Simulation summary

When Hf3As2 (Pnma, no. 62) is calculated with r2SCAN, the cell volume per atom is 19.4 Å3/atom.